Simulation summary

Within LDA, L12 ScGa3 is found to have a unit cell volume (4 atoms) of 64.43 Å³. CuIn2BiSe2 (I-4m2) was studied in PBEsol, where its volume of the unit cell equals 339.1 Å³, its number of formula units Z equals 2 and its volume per atom equals 28.26 Å³. BaCaAg2Zn2 (P-3m1) was studied in r²SCAN+SOC, where its volume of the conventional unit cell equals 152.8 Å³ and its number of formula units Z equals 1. Within revTPSS, CdHgTe2 (P-6m2) is found to have a cell volume of 138.7 Å³ and a number of formula units Z of 1. AgBi2O6 (C2/m) was studied in r2SCAN, where its conventional cell volume equals 253.6 Å³ and its number of formula units Z equals 2. Within PBEsol, Ba3IrO7 (P4/mbm) is found to have a volume of the conventional unit cell of 337.2 Å³ and a number of atoms in the cell of 22. KBC (P63/mmc) was studied in PBEsol, where its conventional cell volume (6 atoms) equals 67.84 Å³. Within r2SCAN, KPd5Sb3 (Cmcm) is found to have a cell volume of 772.2 Å³ and a number of formula units Z of 4. AgAl (Pmmn) was studied in PBEsol, where its conventional cell volume equals 64.38 Å³, its number of atoms in the cell equals 4 and its volume per atom equals 16.09 Å³. LaScTiRuO6 (R3) was studied in r2SCAN, where its cell volume V (hexagonal axes, Z = 3) equals 368.8 Å³. Within SevenNet-l3i5 (machine-learned potential), Sn2PbGe3Te6 (P1) is found to have a volume of the unit cell (Z = 1) of 375.0 Å³. Within LDA, Mg6Sb3As (Cm) is found to have a cell volume of 475.7 Å³ and a number of formula units Z of 2. ZnHg2SSe2 (Cmc21) was studied in PBEsol, where its volume of the unit cell equals 608.1 Å³, its number of formula units Z equals 4 and its volume per atom equals 25.34 Å³. CsCl-type MgRh (Pm-3m) was studied in r2SCAN, where its volume of the conventional unit cell (Z = 1) equals 29.46 Å³ and its volume per atom equals 14.73 Å³. Within r²SCAN+U, NbVF7 (Cmcm) is found to have a unit cell volume (36 atoms) of 498.2 Å³. RbLi2InF6 (R-3) was studied in r2SCAN, where its cell volume (hexagonal axes) equals 473.3 Å³ and its number of atoms in the cell equals 30. orthorhombic PdSn was studied in PBEsol, where its unit cell volume equals 151.7 Å³, its number of formula units Z equals 4 and its volume per atom equals 18.96 Å³. Within MACE-MPA-0+D3(BJ) (machine-learned potential), TiSnO4 (Cmmm) is found to have a cell volume V of 137.2 Å³, a number of formula units Z of 2 and a volume per atom of 11.43 Å³. Within r²SCAN+D3(BJ), HfTaTi2Se8 (Cm) is found to have a cell volume V of 546.4 Å³ and a number of formula units Z of 2. Within PBEsol, HfV3O8 (C2/m) is found to have a volume of the unit cell (24 atoms) of 247.9 Å³. Within r2SCAN, MgCuSn (F-43m) is found to have a unit cell volume of 235.4 Å³, a number of formula units Z of 4 and a volume per atom of 19.62 Å³. Within r2SCAN, InBAs2 (R3m) is found to have a conventional cell volume (hexagonal axes, 12 atoms) of 249.7 Å³. Within PBEsol, ordered Si0.5Ge2.5Sb4 (Pm) is found to have a unit cell volume (14 atoms) of 453.0 Å³. Within r²SCAN+rVV10, Pt18Te17 (Cm) is found to have a unit cell volume (Z = 2) of 1637 Å³.